WFe2Zn [Fm-3m, no. 225] was studied in r²SCAN, where its real part of the relative permittivity at 633 nm equals 4.7 and its optical dielectric constant (imaginary part, 633 nm) equals 26.